Crystal & Space group & System & Theory & Remark & Result \\
\hline
CuGaxB1−xS2 (x = 0.875) & I-42d & substitutionally disordered alloy & hybrid DFT (HSE06) & - & computed Eg^SOC 2.32 eV \\
Ag2Sb2S5 & P-1 & - & DFT (r2SCAN) & - & K/G 2.37; P-wave velocity VP 3.05 km s⁻¹; S-wave velocity VS 1.59 km s⁻¹; mean sound velocity vm 1.78 km s⁻¹; Debye temperature θD 182 K; minimum lattice thermal conductivity 0.41 W/(m K) \\
CSi2 & I4_1/amd & - & SOGGA11 & - & formation energy from the elements 0.11 eV atom⁻¹ \\
Y2InSn & P4/mmm & - & DFT (r2SCAN) & - & V/N 26.4 A^3/atom \\
ordered Mg0.5Hg0.5Se & Pmn2_1 & - & r²SCAN+rVV10 & - & valence-band separation Ev1 − Ev2 0.13 eV \\
Pnma TiSi(001) on P-4m2 InGaP2(100) [zincblende (110)] & - & - & r²SCAN+rVV10 & this method failed a lab check: work of separation & work of separation 1.46 J m-2 \\
Bi2WO4(TeO3)2 & C2/c & Te-on-Bi antisite defect & hybrid DFT (HSE06) & - & (+1/-3) defect level above the top of the valence band 3.12 eV; (+1/-3) defect level below the bottom of the conduction band 0.79 eV \\
RaLa3Sc4O11(OH) & Pm & - & DFT (r2SCAN) & - & computed SOC-corrected minimum direct gap 4.32 eV \\